tetragonal GeSnS₄ (#82); LDA (remark: doubtful: it relaxed to a cell whose proportions differ from the given one's by over 8%); volume of the conventional unit cell 283.0 Å³; number of atoms in the cell 12
monoclinic NaP₂SbSe₆ (#5); r2SCAN+D3(BJ); cell volume 529.9 Å³; number of formula units Z 2
triclinic NbCd₁₅Hg₈Se₁₆S₈ (#1); r2SCAN+rVV10; conventional cell volume (48 atoms) 1323 Å³
orthorhombic CuCNO (#63); r2SCAN+rVV10; unit cell volume 198.6 Å³; number of atoms in the cell 16
BiAlSbO6 (P-31c); r²SCAN; volume of the conventional unit cell (18 atoms) 214.0 Å³; volume per atom 11.89 Å³
orthorhombic La4310 (#64); r²SCAN; volume of the conventional unit cell 828.2 Å³; number of formula units Z 4
orthorhombic Pt₁₀Ba₂H (#35); r²SCAN; conventional cell volume 473.7 Å³; number of atoms in the cell 26; volume per atom 18.22 Å³
hexagonal TiLiNO (#187); PET-MAD-S 1.6 (machine-learned potential); volume of the conventional unit cell (4 atoms) 40.17 Å³